Calculated properties

optB86b-vdW predicts that MoVS2Se2 (P3m1) (at 1 GPa) has a density of states within about 0.2 eV of the Fermi level of 0.323 states/eV per atom, a spin polarisation near the Fermi level of -35.61 % and a largest spin moment on one atom of 0.705 μB. DFT-r2SCAN gives KLi6RuO6 (R-3m) a mean Bader basin volume (K) of 17.4 Å³, a mean Bader basin volume (Li) of 2.8 Å³, a mean Bader basin volume (Ru) of 10.1 Å³ and a mean Bader basin volume (O) of 15.2 Å³. r²SCAN+U predicts that Sr4Ca4CuCo7O24 (Cm, monoclinic) has a net magnetic moment of 0.47 μB per atom. DFT-r2SCAN gives a neutral W vacancy (V_W) in D03 TaW3 (Wyckoff position 8c at (0.25, 0.25, 0.25), W-rich limit) a formation energy of 3.90 eV. vdW-DF2 gives Ba2GdInSe5 (Cmc21) (remark: in its own antiferromagnetic order) a net magnetic moment of 0.00 μB per atom. r²SCAN+rVV10 predicts that glassy Hf0.44Zr0.38Y0.18O1.91 (remark: a learned potential made the glass; this method failed its lab check; its conductivities tend to be low) has a Allen-Feldman thermal conductivity at 300 K of 0.905 W/(m K) and a thermal diffusivity at 300 K of 0.360 mm²/s. r²SCAN+U gives CaMg4V3O12 (Cc, monoclinic) a nearest neighbours (V–O) of 1.71 Å, a nearest neighbours (Mg–O) of 2.01 Å and a nearest neighbours (Ca–O) of 2.29 Å. HSE06+BSE gives FrKScAgCl6 (F-43m, cubic) a binding energy of the lowest direct exciton of 1.212 eV, an energy of the lowest bright exciton of 3.906 eV, a reflectance at 589 nm of 9.441 % and a refractive index at 589 nm of 1.887.